Computed values

Cu2FeSiS4 in Pmn21
functional: DFT-r2SCAN
compliances at 0 K (S11): 9.89 1/TPa
compliances at 0 K (S22): 10.6 1/TPa
compliances at 0 K (S33): 7.51 1/TPa
compliances at 0 K (S12): -3.90 1/TPa
compliances at 0 K (S13): -1.92 1/TPa
compliances at 0 K (S23): -2.16 1/TPa

MgPtSi in Pnma
functional: DFT-r2SCAN
compliances at 0 K (S11): 6.04 1/TPa
compliances at 0 K (S22): 7.00 1/TPa
compliances at 0 K (S33): 6.86 1/TPa
compliances at 0 K (S12): -0.27 1/TPa
compliances at 0 K (S13): -1.93 1/TPa
compliances at 0 K (S23): -3.75 1/TPa